First-principles data

Task: estimate the PBEsol+DMFT at 600 K result for Rh2RuO6 (P4_2/mnm) (double counting: following, bands: pbesol, kelvin: 600).
Answer: relative DMFT spectral weight of the magnetic ions at the poorer gap edge (taken as 0 for no gap or a gap set by a wide band) 0.00 % and Z_DMFT 0.00

Q: What does r2SCAN meta-GGA give for PtS2 (Fd-3m)?
A: The pressure coefficient of the band gap dE_g/dP is 0.9 meV/GPa, the calculated band-gap deformation potential dE_g/d ln V is -0.06 eV, the calculated V(∂Eg^dir/∂V) is -1.22 eV and the bulk modulus B is 59.8 GPa.

Task: estimate the GW (G₀W₀@r2SCAN) result for ScSbSe3 (P2_1/m).
Answer: calculated bandgap energy 1.45 eV

Q: What does r2SCAN+U+rVV10 give for CsCoBr4 (I4_122)?
A: The energy separation to the next valence band of the same spin is 0.03 eV.

Task: estimate the r2SCAN meta-GGA result for amorphous CoHf (atomic ratio Co:Hf = 85:15) (remark: a learned potential made the glass).
Answer: vibrational specific heat (harmonic, T = 500 K) 0.316 J/g·K and vibrational specific heat (harmonic, T = 600 K) 0.318 J/g·K

Task: estimate the r2SCAN+rVV10 result for K2AcUSe4 (P2/m).
Answer: hull distance 13 meV per atom, energy of cohesion 4.66 eV/atom, ρ 5.54 g/cm^3 and ΔHf (incl. SOC) -1.832 eV/atom

Task: estimate the r2SCAN meta-GGA result for a double perovskite Sr2LuIrO6(10-1) slab (outermost layer O, subsurface O and O).
Answer: m_loc of the uppermost Ir sites 0.73 μB

Q: What does r2SCAN+rVV10 give for the In4Sn3O12(001)/SrCaSi(001) interface?
A: The interfacial work of separation is 2.21 J/m² and the shortest interatomic distance across the interface is 2.19 Å.

Q: What does r2SCAN meta-GGA give for a neutral Pd vacancy defect (v_Pd) in D024 TiPd3 (P6_3/mmc) (Wyckoff site 6g, x = 0.5, y = 0, z = 0, palladium-rich environment)?
A: The ΔEf without atomic relaxation is 2.17 eV and the total magnetic moment change ΔM is 0.0 μB.

Q: What does HSE06+D3(BJ) give for an isolated sheet of ZnRe2O8 (P-3m1) (1 layer thick)?
A: The CBM depth below vacuum is 4.40 eV.

Experiment gives TaC (Fm-3m) a cohesive energy of 1635 kJ/mol, or 8.473 eV per atom (B1).
Task: estimate the RPA result for rock-salt TaC (Fm-3m) (on the r2SCAN structure).
Answer: cohesive energy per atom 8.31 eV/atom

Task: estimate the r2SCAN meta-GGA result for the dilute limit of Te doping in C11b MoSi2 (remark: it replaces Si).
Answer: solution enthalpy at the solid solubility limit 3.04 eV and volume change of the host lattice 10.0 Å³ per solute atom